Within DFT (r2SCAN), monoclinic Sb6O13 in P2_1/m is found to have an energy above the convex hull of 56 meV per atom, an E_coh of 4.16 eV/atom, a density of 5.69 g/cm^3 and a formation enthalpy with spin-orbit coupling of -1.398 eV/atom. Experiment gives Sb6O13 (Fd-3m) a formation enthalpy of -2806.8 kJ/mol, or -1.5311 eV/atom (298 K).

orthorhombic Ba3Y2MoO9 in Immm was studied in DFT (r2SCAN), where its energy above the convex hull equals 22 meV per atom, its E_coh equals 6.21 eV/atom and its density equals 5.92 g/cm^3.

tetragonal MgAl2SiN4 in I-42m was studied in DFT (r2SCAN), where its energy above the convex hull equals 43 meV per atom, its E_coh equals 5.55 eV/atom and its density equals 3.21 g/cm^3.

Within DFT (r2SCAN), AgCrSnSe4 in Imma is found to have an energy above the convex hull of 0.0 meV per atom, an E_coh of 3.37 eV/atom, a density of 5.91 g/cm^3 and a formation enthalpy with spin-orbit coupling of -0.546 eV/atom. When AgCrSnSe4 (spinel, Fd-3m) is measured, the density is 5.978 g/cm³ (X-ray density).

Within r2SCAN+U, tetragonal AlRhNpO6 in P4_2nm is found to have an energy above the convex hull of 69 meV per atom and a density of 7.69 g/cm^3.

Within DFT (r2SCAN), monoclinic LaEr3S6 in P2_1/m (remark: 4f levels left out) is found to have an energy above the convex hull of 0.0 meV per atom and a density of 5.89 g/cm^3.

Within r2SCAN+rVV10, tetragonal tristrontium dibismuthide in I-42d is found to have an energy above the convex hull of 16 meV per atom, an E_coh of 3.28 eV/atom, a density of 5.74 g/cm^3 and a formation enthalpy with spin-orbit coupling of -1.082 eV/atom.

Within r2SCAN+rVV10, monoclinic Ag2CdSiTe3S in Cm is found to have an energy above the convex hull of 63 meV per atom, an E_coh of 3.14 eV/atom, a density of 5.64 g/cm^3 and a formation enthalpy with spin-orbit coupling of -0.249 eV/atom.

orthorhombic LiBaLuO3 in Cmcm was studied in DFT (r2SCAN), where its energy above the convex hull equals 0.0 meV per atom, its E_coh equals 5.81 eV/atom and its density equals 7.22 g/cm^3.

Within r2SCAN+rVV10, Rb3Na2I3Cl2 in I4/mmm is found to have an energy above the convex hull of 63 meV per atom, an E_coh of 3.00 eV/atom, a density of 3.14 g/cm^3 and a formation enthalpy with spin-orbit coupling of -1.813 eV/atom.

trigonal LiLaZn2H8 in P-3 was studied in DFT (r2SCAN), where its energy above the convex hull equals 41 meV per atom, its E_coh equals 2.54 eV/atom and its density equals 3.60 g/cm^3.

triclinic C6H8ClNO2 in P-1 was studied in r2SCAN+rVV10, where its energy above the convex hull equals 207 meV per atom, its E_coh equals 4.65 eV/atom and its density equals 1.63 g/cm^3.

Within DFT (r2SCAN), monoclinic Na2UB2O7 in C2/c is found to have an energy above the convex hull of 0.0 meV per atom, an E_coh of 6.09 eV/atom, a density of 4.66 g/cm^3 and a formation enthalpy with spin-orbit coupling of -2.777 eV/atom.

orthorhombic CaMn2O4 in Fddd was studied in r2SCAN+U, where its energy above the convex hull equals 50 meV per atom and its density equals 4.30 g/cm^3. As measured, CaMn2O4 (marokite, Pbcm) has a density of 4.63 g/cm³ (calculated from X-ray cell).

Within r2SCAN+U, triclinic Na3CoO3 in P-1 is found to have an energy above the convex hull of 0.0 meV per atom and a density of 3.07 g/cm^3.

Within r2SCAN+rVV10, triclinic C20H34N4O4S2 in P-1 is found to have an energy above the convex hull of 118 meV per atom, an E_coh of 4.49 eV/atom and a density of 1.36 g/cm^3.

Within DFT (r2SCAN), monoclinic RbNp3O9 in Pm is found to have an energy above the convex hull of 35 meV per atom, an E_coh of 6.02 eV/atom, a density of 6.78 g/cm^3 and a formation enthalpy with spin-orbit coupling of -3.042 eV/atom.

Cs2BeGeO4 in Fddd was studied in DFT (r2SCAN), where its energy above the convex hull equals 69 meV per atom, its E_coh equals 4.64 eV/atom and its density equals 4.43 g/cm^3.

Within DFT (r2SCAN), monoclinic Sr2Cu2TeO6Br2 in P2_1/c is found to have an energy above the convex hull of 0.0 meV per atom, an E_coh of 4.27 eV/atom, a density of 4.93 g/cm^3 and a formation enthalpy with spin-orbit coupling of -1.702 eV/atom.

orthorhombic Sr2PbNiO5 in Cmc2_1 was studied in r2SCAN+U, where its energy above the convex hull equals 98 meV per atom, its density equals 6.71 g/cm^3 and its formation enthalpy with spin-orbit coupling equals -1.982 eV/atom.

Within r2SCAN+rVV10, triclinic FrHI4 in P-1 is found to have an energy above the convex hull of 17 meV per atom, a density of 4.94 g/cm^3 and a formation enthalpy with spin-orbit coupling of -0.596 eV/atom.

triclinic Li4IrO5 in P-1 was studied in DFT (r2SCAN), where its energy above the convex hull equals 0.0 meV per atom, its E_coh equals 4.45 eV/atom, its density equals 5.68 g/cm^3 and its formation enthalpy with spin-orbit coupling equals -1.698 eV/atom.

monoclinic Cs2Na2CeO4 in C2/m was studied in DFT (r2SCAN), where its energy above the convex hull equals 44 meV per atom, its E_coh equals 4.21 eV/atom and its density equals 5.08 g/cm^3.

rhombohedral RbNa2InF6 in R3 was studied in DFT (r2SCAN), where its energy above the convex hull equals 51 meV per atom, its E_coh equals 3.99 eV/atom and its density equals 3.76 g/cm^3.